Simulation summary

1. GaInLi₂Se₄ (space group I4̄, no. 82), +2% uniaxial deformation along [001]: PBEsol (remark: without LO-TO splitting) highest zone-center phonon 361 cm-1
2. Ag2SnTe2 (space group C2/c): r²SCAN+rVV10 electron density of states mass 0.48 m_e, effective density of conduction states at 300 K 8.3e+18 per cm³, distance to the next conduction band 0.19 eV, hole mass 0.15 m_e, hole density of states mass 0.48 m_e, effective density of valence states at 300 K 8.4e+18 per cm³
3. Au₂Ta (space group I4/mmm, no. 139): r²SCAN bulk modulus 176 GPa
4. PtNi (space group Pmmn, no. 59): r²SCAN mean interband ε2 from 800 to 2500 nm 45
5. RbIF₄(100) surface (space group I4/mcm, no. 140): r²SCAN+rVV10 surface energy 0.2 J/m2
6. CaKI₂Br (space group P2₁/m, no. 11): r²SCAN+rVV10 energy above hull 43 meV/atom, cohesive energy 3.40 eV/atom, density 3.51 g/cm³, formation energy with spin-orbit coupling -1.878 eV/atom
7. monoclinic ZrO2 (space group P21/c), Ca on Zr's site next to Sc on Zr's site: HSE06 (remark: the host may rearrange around Ca_Zr–Sc_Zr(0); shallow levels aren't counted) highest stable charge 0 e
8. Ag4TiSe4 (space group I-42m): r²SCAN+rVV10 energy above hull 61 meV/atom, cohesive energy 3.61 eV/atom, density 6.04 g/cm³
9. ordered Mg₀.₅Zn₀.₅O (space group C2/m, no. 12), -1% uniaxial deformation along [010]: HSE06 calculated band gap 4.0 eV [measured: Mg0.5Zn0.5O (alloy): band gap 4.5 eV (film)]
10. AgZrMg (space group P6₃/mmc, no. 194): TM density of states within about 0.2 eV of the Fermi level 0.558 states/eV per atom
11. Sn₂BeMgP₄ (space group I4̄, no. 82), praseodymium substitutional on magnesium (PrMg): HSE06 (remark: further charges may be stable; 4f levels left out) transition level above valence band (+1/-1) 1.68 eV, transition level below conduction band (+1/-1) 0.20 eV
12. Zn₁₆PdZr₂ (space group R3m, no. 160): r²SCAN mean Bader basin volume (Zr) 16.6 Å³, mean Bader basin volume (Pd) 18.3 Å³, mean Bader basin volume (Zn) 14.2 Å³
13. ScSbSe₂Te (space group Cm, no. 8), isolated sheet, 2L: r²SCAN+D3(BJ) cleavage energy 0.4 J/m2
14. NaPTeO₅ (space group P1̄, no. 2), n-type conduction: HSE06 with spin–orbit coupling Seebeck coefficient at 900 K (doping 1e+18 per cm³) -728 μV/K, Seebeck coefficient at 900 K (doping 1e+19 per cm³) -529 μV/K, Seebeck coefficient at 900 K (doping 1e+20 per cm³) -332 μV/K, Seebeck coefficient at 900 K (doping 1e+21 per cm³) -141 μV/K
15. NpAgKS₃ (space group Cmcm, no. 63): r²SCAN energy above hull 0.0 meV/atom, cohesive energy 4.28 eV/atom, density 5.28 g/cm³, formation energy with spin-orbit coupling -1.444 eV/atom
16. ZnRhNi₂ (space group Cmmm, no. 65): r²SCAN calculated band gap 0.0 eV